* Sr4CaGe3 in I4/mcm, #140: r²SCAN αs (opaque sample) 58 %, fraction of daylight transmitted by a 10-nm-thick film 23 %, bandwidth of hyperbolic dispersion 0.00 eV, mean imaginary dielectric constant ε₂ due to interband transitions at wavelengths of 800 to 2500 nm 7.1